DFT results

Hg2ZnSeTe2 (Imm2) (-2.4% uniaxial strain along [100]) was studied in PET-OMAD-S (machine-learned potential), where its lowest optical phonon at the zone centre (negative if imaginary) equals 14.15 cm⁻¹.
Within MACE-MPA-0 (machine-learned potential), Sc2PdAu3 (P4mm) is found to have a lowest optical phonon at the zone centre (negative if imaginary) of 65.06 cm⁻¹.
Sr2AlVO6 (Fm-3m) was studied in PET-MAD-S 1.6 (machine-learned potential), where its lowest optical phonon at the zone centre (negative if imaginary) equals 145.7 cm⁻¹.
Within r²SCAN, B3PAsSb (Cm) is found to have a lowest optical phonon at the zone centre (negative if imaginary) of 155.3 cm⁻¹, a mean lattice thermal conductivity at 300 K of 152.3 W/(m K) and a mean lattice thermal conductivity at 300 K with a single isotope of each element of 176.0 W/(m K).